{"compound": "AlPd2Ta", "space_group": "P4/mmm", "system": "+2% biaxial strain in the (001) plane", "method": "PET-OMat-S (machine-learned potential)", "lowest optical-branch frequency at the BZ center (negative for an imaginary mode) [cm⁻¹]": 103.4}
{"compound": "ordered InAs0.6Sb0.4", "space_group": "R3m", "method": "PET-OMAD-S (machine-learned potential)", "lowest optical-branch frequency at the BZ center (negative for an imaginary mode) [cm⁻¹]": 24.88, "isotropic average of the lattice thermal conductivity tensor at 300 K [W m⁻¹ K⁻¹]": 8.205, "in-plane (⊥ c) lattice thermal conductivity at 300 K [W m⁻¹ K⁻¹]": 8.598, "c-axis component of the lattice thermal conductivity tensor at 300 K [W m⁻¹ K⁻¹]": 7.420, "Tr(κ_L)/3 at 300 K with zero isotopic mass variance [W m⁻¹ K⁻¹]": 8.228}
{"compound": "ZrAgSn", "space_group": "I4mm", "method": "MACE-MPA-0 (machine-learned potential)", "lowest optical-branch frequency at the BZ center (negative for an imaginary mode) [cm⁻¹]": 78.11}
{"compound": "CaAg2GeS4", "space_group": "I222", "system": "+1.5% uniaxial strain along [100]", "method": "r2SCAN meta-GGA", "lowest optical-branch frequency at the BZ center (negative for an imaginary mode) [cm⁻¹]": 51.37}
{"compound": "MgBe3SeTe3", "space_group": "R3m", "method": "r2SCAN meta-GGA", "lowest optical-branch frequency at the BZ center (negative for an imaginary mode) [cm⁻¹]": 38.97}
{"compound": "Sr2Ca2Mg2P2BiSb", "space_group": "Cm", "method": "r2SCAN meta-GGA", "lowest optical-branch frequency at the BZ center (negative for an imaginary mode) [cm⁻¹]": 48.15}
{"compound": "TaNb4N5", "space_group": "P-6m2", "method": "DFT (PBEsol)", "lowest optical-branch frequency at the BZ center (negative for an imaginary mode) [cm⁻¹]": 103.2}
{"compound": "AlAgCo2", "space_group": "P-6m2", "method": "EAM (force field)", "lowest optical-branch frequency at the BZ center (negative for an imaginary mode) [cm⁻¹]": 79.27}
{"compound": "HfSi2GeO8", "space_group": "Cmm2", "method": "DFT (PBEsol)", "remark": "doubtful: two programs disagree under PBEsol", "lowest optical-branch frequency at the BZ center (negative for an imaginary mode) [cm⁻¹]": 50.02}
{"compound": "PbSnCu4Se6", "space_group": "Cm", "method": "r2SCAN meta-GGA", "lowest optical-branch frequency at the BZ center (negative for an imaginary mode) [cm⁻¹]": 40.24}
{"compound": "InB4N5", "space_group": "Imm2", "system": "at 1.5 GPa", "method": "DFT (PBEsol)", "lowest optical-branch frequency at the BZ center (negative for an imaginary mode) [cm⁻¹]": 158.7, "isotropic average of the lattice thermal conductivity tensor at 300 K [W m⁻¹ K⁻¹]": 77.28, "Tr(κ_L)/3 at 300 K with zero isotopic mass variance [W m⁻¹ K⁻¹]": 82.87}
{"compound": "PtB2O4", "space_group": "C2/c", "method": "SevenNet-l3i5 (machine-learned potential)", "lowest optical-branch frequency at the BZ center (negative for an imaginary mode) [cm⁻¹]": 40.95}